Calculations on RhCo3Ni2Ga6 (I4/mmm) (+1.5% (110) biaxial strain) with r2SCAN meta-GGA yield a strain normal to the (110) plane of -1.805 %.